Calculated properties

MoRu (R-3m) by hybrid DFT (HSE06) => density of states N(E) averaged over approximately EF ± 0.2 eV 0.697 states/eV per atom, mean Fermi speed 7.491 10⁵ m/s
POCl3 (Pnma) by r2SCAN+rVV10 => distance to the convex hull 0.0 meV atom⁻¹, cohesive energy 3.34 eV/atom, mass per unit volume 2.16 g/cm3